First-principles data

Formula & Space group & Case & Method & Remark & Electron effective mass [m₀] \\
\hline
C7H10O5 & P1 & - & LDA & doubtful & 5.21 \\
Sr4CuZnW2O12 & P4/m & - & r2SCAN & - & 0.87 \\
Ta2VS6 & Cm & - & r2SCAN+rVV10 & - & 4.90 \\
YGaI2Cl2 & P-1 & ε_biax = +2% in the (001) plane, all other strains zero & r2SCAN & doubtful & 1.43 \\
tartaric acid & P2_1 & - & r2SCAN+rVV10 & - & 16.00 \\
CaPtGeO6 & P-31c & - & r2SCAN & - & 8.10 \\
ZrSnSe2S2 & P-4 & at 4.5 GPa & r2SCAN & - & 0.53 \\
KTl3In2I6 & C2/m & - & r2SCAN+rVV10 & - & 0.37 \\
GaRhSe3 & Pnma & - & r2SCAN+rVV10 & - & 0.97 \\
Na2Pr4O2Cl9 & P21/m & - & r2SCAN & - & 6.60 \\
SrSn2Te3 & Immm & - & r2SCAN+rVV10 & - & 0.14 \\
V2I3Br3 & Pm & - & r2SCAN+U+rVV10 & - & 5.20 \\
Rb2TeF7 & C2/c & - & r2SCAN & - & 14.00 \\
TlHfPS5 & P-1 & - & r2SCAN+rVV10 & - & 1.10 \\
Ba3Be3As2PH3 & R3 & (10-10) in-plane biaxial strain of +1.6% & r2SCAN & doubtful & 0.79 \\
C16H12MnN8 & C2/c & - & r2SCAN+rVV10 & - & 7.70 \\
LuMoO4I & C2/m & - & r2SCAN & - & 1.30 \\
CsAg3Se2 & P-3m1 & - & r2SCAN+rVV10 & - & 0.44 \\
Fr2ThI6 & Fm-3m & - & r2SCAN+rVV10 & - & 4.90 \\
CsAu(SO4)2 & P2_1/c & - & r2SCAN & - & 40.00 \\
Hg3SbBr2Cl & Pm & - & r2SCAN+rVV10, without spin-orbit coupling & - & 0.16 \\
Cu3ZnW4O16 & P1 & - & r2SCAN & - & 19.00 \\
CoPt3O6 & Cmmm & - & r2SCAN+U & - & 2.20 \\
MgIn2Se2Te2 & C2 & - & rSCAN & - & 0.18 \\
ordered Cd0.2Zn0.8O & I-4m2 & - & r2SCAN & - & 0.16 \\
CoTaO3 & R-3 & - & r2SCAN & doubtful & 2.15 \\
BaThSb2 & R-3m & - & r2SCAN+rVV10 & - & 0.25 \\
YLuGe2O7 & C2 & - & r2SCAN+D3(BJ) & - & 0.43 \\
BaSr2In2O6 & I4mm & - & r2SCAN & - & 0.36 \\
CsHgAsO4 & P2_1/m & - & r2SCAN & - & 0.53 \\
C4H12I4N2 & P-1 & - & HSE06+D3 & doubtful & 1.40 \\
Sc3GaAl2N6 & P-3m1 & - & PBEsol & - & 0.40 \\